Task: estimate the r2SCAN+rVV10 result for a cubic CdTe(110)/orthorhombic GeF2(011) junction.
Answer: separation work 0.19 J m⁻², closest atomic contact across the interface 2.46 angstrom and dipole potential step across the interface 0.15 eV

Task: estimate the DFT-HSE06 result for a (10-10)-oriented surface of hexagonal SrRu2O6 (P63/mcm) (half a plane of SrO2 termination above Ru, from the bulk band edges).
Answer: E_vac − E_CBM 4.63 eV

Task: estimate the MACE-MPA-0 (machine-learned potential) result for monoclinic Ge2PN3 (P21).
Answer: formation energy from the elements 0.37 eV/atom

Task: estimate the r2SCAN and HSE06 result for Cu3(AsO4)2 (P-1).
Answer: total (electronic + ionic) dielectric constant 7.4

Task: estimate the r2SCAN+U result for monoclinic Ag3PuCl2F6 (C2/m).
Answer: worst-axis resistivity scaling figure of merit ρ_0 × λ 627 ×10⁻¹⁶ Ω m² and charge-current spin polarization P_j 44 %

Q: What does r2SCAN+SOC give for orthorhombic LaIrO3 (Pnma) (remark: The undoped crystal's own electrons and holes change the coefficient by 10 μV/K or more up to 10¹⁹ per cm³ at 900 K, and the second set's often at heavier doping and lower temperature too. Those values hang on the gap, and on giving electrons and holes the same relaxation time. r2SCAN usually makes a gap too narrow. HSE06 gives these bands a gap of 2.16 eV)?
A: The intrinsic a-axis conductivity normalised by the relaxation time τ at 600 K is 0.00048 ×10¹⁸ per Ω m s, the intrinsic a-axis conductivity normalised by the relaxation time τ at 900 K is 0.027 ×10¹⁸ per Ω m s, the σ_bb/τ at zero doping and T = 600 K is 0.00037 ×10¹⁸ per Ω m s, the σ_bb/τ at zero doping and T = 900 K is 0.020 ×10¹⁸ per Ω m s, the ratio of c-axis electrical conductivity to relaxation time at 600 K without doping is 0.00047 ×10¹⁸ per Ω m s and the ratio of c-axis electrical conductivity to relaxation time at 900 K without doping is 0.025 ×10¹⁸ per Ω m s.

Task: estimate the DFT-r2SCAN result for cubic FeCoRuGa (F-43m).
Answer: elastic modulus c11 274 GPa, elastic modulus c12 180 GPa and elastic modulus c44 134 GPa

Q: What does DFT-r2SCAN give for Y8P3NS3 (R-3m)?
A: The average interband ε₂ between 800 and 2500 nm is 16.

Q: What does DFT-r2SCAN give for Fe5Zn2Al (I4/mmm)?
A: The Zn local moment is -0.08 μ_B and the Al local moment is -0.15 μ_B.

Q: What does DFT-r2SCAN give for monoclinic Y4NSeS2 (P2/m)?
A: The L* (CIELAB colour) is 74, the CIE 1976 a* coordinate is -2, the CIELAB b* is 45 and the C* value in CIELAB color space is 45.

Task: estimate the r2SCAN+rVV10 result for hexagonal ordered SrTe0.5S0.5 (P63/mmc).
Answer: calculated bandgap energy 1.95 eV

Task: estimate the DFT-r2SCAN result for orthorhombic LaYCuSi3 (Fmmm).
Answer: formation energy from the elements -0.80 eV/atom

Task: estimate the DFT-HSE06 result for monoclinic SrAuScS3 (P21/m).
Answer: calculated SOC-corrected band gap 0.12 eV

Q: What does HSE06+SOC give for electrons in FeSi4P4 (P1)?
A: The thermopower at 600 K for a doping level of 1e+18 cm⁻³ is -584 uV/K, the thermopower at 600 K for a doping level of 1e+19 cm⁻³ is -388 uV/K, the thermopower at 600 K for a doping level of 1e+20 cm⁻³ is -206 uV/K and the thermopower at 600 K for a doping level of 1e+21 cm⁻³ is -71 uV/K.

Q: What does r2SCAN+rVV10 give for trigonal CsCaAsI6 (P312)?
A: The V/N is 48.0 Å^3/atom.

Task: estimate the r2SCAN+rVV10 with HSE06 band edges result for Sn(100) on HfO2(101) (tetragonal zirconia structure).
Answer: electron Schottky barrier 2.04 eV